| Crystal | Symmetry | Functional | Remark | Result |
|---|---|---|---|---|
| Hg₆S₂Te₃Se | P1 | HSE06 | - | unit cell volume (Z = 1) 372.1 Å³ |
| RbK₃Tl₂I₆ | C2 | PET-MAD-S 1.6 (machine-learned potential) | - | unit cell volume (24 atoms) 1086 Å³ |
| AuGaTe₂ | P1 | r2SCAN+rVV10 | - | unit cell volume 234.9 Å³; number of atoms in the cell 8 |
| LaYAg₂ | P4/mmm | PBEsol | - | unit cell volume 98.44 Å³; number of atoms in the cell 4; volume per atom 24.61 Å³ |
| V₄Mo₃ | R3̄m | MACE-MPA-0 (machine-learned potential) | - | unit cell volume (hexagonal axes, Z = 3) 303.4 Å³ |
| NbVWSi₆ | Fmm2 | r2SCAN+SOC | - | unit cell volume (36 atoms) 488.4 Å³ |
| α-SnSe | Pnma | vdW-DF3-opt2 | - | unit cell volume 214.2 Å³; number of atoms in the cell 8; volume per atom 26.77 Å³ |
| Li₃IrO₄ | Cmmm | OFR2 | not the ground state | unit cell volume (16 atoms) 143.2 Å³ |
| LaRhAl₅ | P4/mmm | SCAN+rVV10 | - | unit cell volume 133.0 Å³; number of formula units Z 1 |
| PbSeO₃ | Cc | PBE | - | unit cell volume 362.4 Å³; number of formula units Z 4 |
| Zn₂ZrO₄ | Cc | r2SCAN | - | unit cell volume 1656 Å³; number of atoms in the cell 140 |
| MgLiSn | F4̄3m | PW91 | - | unit cell volume (Z = 4) 266.1 Å³; volume per atom 22.18 Å³ |
| Nb₂Cr₃Mo | R3̄m | LDA | - | unit cell volume (hexagonal axes, 18 atoms) 253.2 Å³ |
| LaTaO₄ | I4₁/a | r2SCAN | - | unit cell volume (Z = 4) 339.2 Å³ |
| YPd₂B₂C | I4/mmm | r2SCAN | - | unit cell volume 151.9 Å³; number of atoms in the cell 12; volume per atom 12.66 Å³ |
| 1T-VSe₂ | P3̄m1 | r2SCAN-L | - | unit cell volume 64.77 Å³; number of atoms in the cell 3 |